formula & space group & theory & result \\
\hline
ScSe2 & P-1 & r²SCAN+D3(BJ) & cell volume V 150.3 Å³; number of atoms in the cell 6 \\
tetragonal PtO(NO$_3$)$_2$ & I$\bar{4}$ & r²SCAN+rVV10 & cell volume V 1148 Å³; number of formula units Z 8; volume per atom 14.35 Å³ \\
orthorhombic SnSi$_2$O$_6$ & C222 & MACE-MPA-0 (machine-learned potential) & cell volume V 296.8 Å³; number of atoms in the cell 18; volume per atom 16.49 Å³ \\
Rb2BaThSe4 & P2/m & GGA-PBEsol & cell volume V 276.4 Å³; number of atoms in the cell 8 \\
orthorhombic Tl$_2$InBr$_3$ & Cmcm & r²SCAN+rVV10 & cell volume V (Z = 4) 776.2 Å³ \\
Nb4Ru5Co & C2/m & PET-OMat-S (machine-learned potential) & cell volume V 307.6 Å³; number of formula units Z 2 \\
tetragonal MnSn$_2$ & I4/mcm & BLYP & cell volume V 268.7 Å³; number of formula units Z 4 \\
CsK3Au2As2 & Pm & GGA-PBEsol & cell volume V (8 atoms) 244.7 Å³ \\
rhombohedral Y$_2$SnN & R$\bar{3}$m & r2SCAN meta-GGA & cell volume V (hexagonal axes, 12 atoms) 249.4 Å³ \\
WMo2Se4Te2 & P3m1 & r²SCAN+rVV10 & cell volume V (9 atoms) 206.6 Å³ \\
rhombohedral CuSiPS & R3m & r2SCAN meta-GGA & cell volume V (hexagonal axes, Z = 3) 212.4 Å³; volume per atom 17.70 Å³ \\
monoclinic Ta$_4$ReTe$_{10}$ & Cm & rVV10 & cell volume V (Z = 2) 830.5 Å³ \\
cubic Mg$_2$NF & Fd$\bar{3}$m & r2SCAN meta-GGA & cell volume V 700.2 Å³; number of formula units Z 16 \\
hexagonal LaZnSi & P6$_3$/mmc & GGA-PBEsol & cell volume V (6 atoms) 130.4 Å³; volume per atom 21.73 Å³ \\
cubic AcTe & Fm$\bar{3}$m & r²SCAN+rVV10 & cell volume V (Z = 4) 296.7 Å³; volume per atom 37.09 Å³ \\
rhombohedral Na$_2$Li$_2$SrP$_2$ & R$\bar{3}$m & DFT-LDA & cell volume V (hexagonal axes, Z = 3) 412.6 Å³; volume per atom 19.65 Å³ \\
cubic TiPdNi$_4$ & F$\bar{4}$3m & vdW-DF2 & cell volume V 317.8 Å³; number of formula units Z 4; volume per atom 13.24 Å³ \\
orthorhombic Al$_4$B$_3$P$_7$ & Imm2 & PET-MAD-S 1.6 (machine-learned potential) & cell volume V 458.7 Å³; number of formula units Z 2 \\
rhombohedral B$_7$P$_2$Bi$_3$Sb$_2$ & R3m & SevenNet-l3i5 (machine-learned potential) & cell volume V (hexagonal axes) 730.7 Å³; number of atoms in the cell 42; volume per atom 17.40 Å³ \\
Ta2N3 & P21/m & OFR2 & cell volume V (20 atoms) 199.0 Å³ \\
trigonal TiTaMo & P3m1 & r2SCAN meta-GGA & cell volume V (3 atoms) 50.16 Å³ \\
rhombohedral LaGdO$_2$ & R$\bar{3}$m & r2SCAN meta-GGA & cell volume V (hexagonal axes, Z = 3) 191.3 Å³ \\
tetragonal Cu$_2$GaAsSe$_4$ & I$\bar{4}$2m & r²SCAN+rVV10 & cell volume V (16 atoms) 364.1 Å³ \\
trigonal Cu$_{17}$In$_9$Ga$_9$RhO$_{36}$ & P3m1 & r²SCANh & cell volume V 877.7 Å³; number of formula units Z 1 \\